Compound; Space group; Theory; Isochoric heat capacity (50 K) [J/(mol K)]; Isochoric heat capacity (100 K) [J/(mol K)]; Isochoric heat capacity (200 K) [J/(mol K)]; Isochoric heat capacity (298 K) [J/(mol K)]; Isochoric heat capacity (600 K) [J/(mol K)]; Isochoric heat capacity (1000 K) [J/(mol K)]
Co5SbO8; C2/c; r²SCAN+U; 31; 102; 213; 270; 326; 340
Nb3Bi; Pm-3n; r2SCAN meta-GGA; 27.6; 66.0; 89.2; 94.8; 98.4; 99.2
Sc2VTe4; Cm; r²SCAN+rVV10; 65.8; 123.9; 158.2; 166.6; 172.9; 173.6
Bi12TiO20; I23, No. 197; r2SCAN meta-GGA; 218; 393; 594; 690; 782; 808